Computed values

When C₁₃H₁₄FeO₅ in P-1, No. 2 is calculated with r2SCAN+rVV10, the mean net atomic charge of Fe from Bader analysis is 0.84 e, the mean net atomic charge of H from Bader analysis is 0.04 e, the mean net atomic charge of C from Bader analysis is 0.36 e and the mean net atomic charge of O from Bader analysis is -1.21 e. We ran DFT (r2SCAN) on CePdAs in P6₃/mmc, No. 194 and found that its mean net atomic charge of Ce from Bader analysis is 1.62 e, its mean net atomic charge of Pd from Bader analysis is -0.66 e and its mean net atomic charge of As from Bader analysis is -0.96 e. We ran DFT (r2SCAN) on Mg₂RhIn₃ in Pmma, No. 51 and found that its mean net atomic charge of Mg from Bader analysis is 1.51 e, its mean net atomic charge of Rh from Bader analysis is -1.72 e and its mean net atomic charge of In from Bader analysis is -0.43 e. When Ag₅Au₂Zn₄ in C2/m, No. 12 is calculated with DFT (r2SCAN), the mean net atomic charge of Ag from Bader analysis is -0.09 e, the mean net atomic charge of Au from Bader analysis is -0.57 e and the mean net atomic charge of Zn from Bader analysis is 0.39 e. We ran DFT (r2SCAN) on CaMo₂O₇ in P2₁, No. 4 and found that its mean net atomic charge of Ca from Bader analysis is 1.67 e, its mean net atomic charge of Mo from Bader analysis is 2.72 e and its mean net atomic charge of O from Bader analysis is -1.02 e. We ran DFT (r2SCAN) on Co₄CuAl₁₂ in C2/m, No. 12 and found that its mean net atomic charge of Co from Bader analysis is -4.25 e, its mean net atomic charge of Cu from Bader analysis is -1.27 e and its mean net atomic charge of Al from Bader analysis is 1.52 e. We ran r2SCAN+rVV10 on MgICl in C2/m, No. 12 and found that its mean net atomic charge of Mg from Bader analysis is 1.71 e, its mean net atomic charge of I from Bader analysis is -0.81 e and its mean net atomic charge of Cl from Bader analysis is -0.90 e. When LaPt2ZnGa2 in P-3m1 is calculated with DFT (r2SCAN), the mean net atomic charge of La from Bader analysis is 1.68 e, the mean net atomic charge of Pt from Bader analysis is -1.43 e, the mean net atomic charge of Zn from Bader analysis is 0.45 e and the mean net atomic charge of Ga from Bader analysis is 0.36 e. When V₅W₂Mo₄ in C2/m, No. 12 is calculated with DFT (r2SCAN), the mean net atomic charge of V from Bader analysis is 0.51 e, the mean net atomic charge of W from Bader analysis is -0.40 e and the mean net atomic charge of Mo from Bader analysis is -0.43 e. When C₆H₁₂Cl₆N₈O₂P₆ in P-1, No. 2 is calculated with r2SCAN+rVV10, the mean net atomic charge of C from Bader analysis is 0.24 e, the mean net atomic charge of H from Bader analysis is 0.06 e, the mean net atomic charge of P from Bader analysis is 3.51 e, the mean net atomic charge of O from Bader analysis is -1.38 e, the mean net atomic charge of N from Bader analysis is -2.09 e and the mean net atomic charge of Cl from Bader analysis is -0.63 e. When CaNiCu₂ in R-3m, No. 166 is calculated with DFT (r2SCAN), the mean net atomic charge of Ca from Bader analysis is 1.31 e, the mean net atomic charge of Ni from Bader analysis is -0.46 e and the mean net atomic charge of Cu from Bader analysis is -0.43 e. We ran DFT (r2SCAN) on BaMg3Au2 in P6/mmm and found that its mean net atomic charge of Ba from Bader analysis is 1.20 e, its mean net atomic charge of Mg from Bader analysis is 1.25 e and its mean net atomic charge of Au from Bader analysis is -2.48 e.